[r2SCAN (on a learned potential's structures, which DFT didn't relax again where its forces were small, with any size correction from that potential's own relaxations)] NaAgO2 in C2/m, ion: Na, by: vacancy, directions: 1: activation energy for sodium vacancy hopping = 0.24 eV